Computed values

formula	space group	method	maximum polar-mode LO frequency ω_LO [1/cm]
RhPSe	P213	r²SCAN	408
Bi(HSeO3)(SeO3)	Cc	r2SCAN and r2SCAN+rVV10	3186
ErLiSe2	R-3m	r²SCAN	319
MnBi2YO6	P1	r2SCAN+U and HSE06	676